DFT results

Within HSE06+BSE, zinc-blende magnesium telluride (+1.6% biaxial strain in the (001) plane) is found to have a BSE refractive index at 589 nm of 2.787. AlBN$_{2}$ (space group P$\bar{4}$m2) (at 10 GPa) was studied in HSE06+BSE, where its BSE refractive index at 589 nm equals 2.261. Within G0W0+BSE, Ge$_{2}$H$_{12}$B$_{2}$N$_{2}$ (space group P2$_{1}$/c) (at 4 GPa) is found to have a BSE refractive index at 589 nm of 2.009. Within HSE06+BSE, NaMg2AlSeS3 (space group Cm) is found to have a BSE refractive index at 589 nm of 2.301.